Simulation summary

With DFT-PBEsol, we obtain for MgIn₂Te₄ (#121) a cell volume (14 atoms) of 480.8 Å³. With hybrid DFT (HSE06), we obtain for AlBNP (#25) a cell volume of 44.18 Å³ and a number of atoms in the cell of 4. Calculations on SrAlLaIn (#99) with DFT (r2SCAN) yield a cell volume (Z = 1) of 122.7 Å³. Calculations on BaLaCu₂Sb₂ (#187) with DFT (r2SCAN) yield a cell volume of 161.9 Å³ and a number of atoms in the cell of 6. Calculations on Mo3S2Se3Te (Cm) with r²SCAN+D3(BJ) yield a cell volume (18 atoms) of 367.3 Å³ and a volume per atom of 20.41 Å³. Calculations on NiCu3 (R-3m) with DFT (r2SCAN) yield a cell volume (hexagonal axes, Z = 6) of 268.6 Å³ and a volume per atom of 11.19 Å³. Calculations on Pr₃InN (#221) with PET-OMat-S (machine-learned potential) yield a cell volume of 131.5 Å³ and a number of atoms in the cell of 5. Calculations on Sb₂SeTe₂ (#160) with DFT (LDA) yield a cell volume (hexagonal axes, Z = 3) of 438.3 Å³. With DFT-PBE, we obtain for Ba₂EuMg₃Ag₃ (#38) a cell volume of 538.0 Å³, a number of atoms in the cell of 18 and a volume per atom of 29.89 Å³. With hybrid DFT (HSE06), we obtain for Ba₂NbMoO₆ (#194) a cell volume of 555.6 Å³ and a number of formula units Z of 4. Calculations on YLaAl₄ (#216) with PET-OMat-S (machine-learned potential) yield a cell volume (24 atoms) of 516.5 Å³. With DFT (r2SCAN), we obtain for CdNbAu₂ (#123) a cell volume of 72.21 Å³, a number of formula units Z of 1 and a volume per atom of 18.05 Å³.